Computed values

LiCa2AgCl6 (R3) (at 1 GPa) was studied in GGA-PBEsol, where its median optical transition energy equals 8.777 eV.